Calculated properties

Mo-Co compound Mo2Co (space group I4/mcm, tetragonal)
functional: r²SCAN
plasma frequency: 3.50 eV
rms Fermi velocity: 2.69 ×10⁵ m/s
resistivity times mean free path: 11.8 ×10⁻¹⁶ Ω m²
lowest plasma frequency: 3.33 eV
highest plasma frequency: 3.83 eV
resistivity times mean free path along best axis: 10.3 ×10⁻¹⁶ Ω m²

Ag2In2SeS3 (space group C2, monoclinic), (110)-oriented surface, outermost layer Ag, subsurface S and Ag, from the bulk band edges
functional: HSE
surface electron affinity: 4.9 eV

niobium vanadium oxide NbVO5 (space group P2_1/c, monoclinic)
functional: r²SCAN
volume: 16 Å³ per atom

sodium platinum germanide NaPt5Ge2 (space group Immm, orthorhombic)
functional: r²SCAN
states at the Fermi level: 0.32 per eV per atom

PtAg2 (space group P-3m1), (0001) surface
functional: r²SCAN
work function: 4.7 eV

Sc-Co-Al compound Sc6Co5Al (space group Immm, orthorhombic)
functional: r²SCAN
states at the Fermi level: 0.56 per eV per atom

La-Au-In compound La3Au2In (space group P4/mmm, tetragonal)
functional: r²SCAN
elastic constant (C11): 87.0 GPa
elastic constant (C12): 46.4 GPa
elastic constant (C13): 55.8 GPa
elastic constant (C33): 83.0 GPa
elastic constant (C44): 21.1 GPa
elastic constant (C66): 27.5 GPa

Cs2Ti(IO3)6 (space group R-3)
functional: r²SCAN
shear modulus: 20.5 GPa
Young's modulus: 48.7 GPa
Poisson ratio: 0.19
density: 4.88 g/cm³
hydrostatic bulk modulus: 25.6 GPa
universal anisotropy index: 0.52

barium scandium tungsten oxide Ba3Sc2WO9 (space group P-3m1, trigonal), at 300 kelvin
functional: r²SCAN
median free path (heat carriers): 24 nm
median speed (heat carriers): 2.9 km/s
median lifetime (heat carriers): 9.0 ps

Fe7Mn (space group Im-3m)
functional: WC
density of states within about 0.2 eV of the Fermi level: 1.193 states/eV per atom
spin polarisation near the Fermi level: 51.18 %
largest spin moment on one atom: 2.275 μB

Ti-In-Sn compound Ti2In4Sn (space group P4/mbm, tetragonal)
functional: r²SCAN
density: 7.37 g/cm³
cohesive energy: 3.43 eV/atom
states at Fermi level: 0.402 per eV per atom

Mg3O2S (space group Pmmn)
functional: r2SCAN+rVV10
volume: 12 Å³ per atom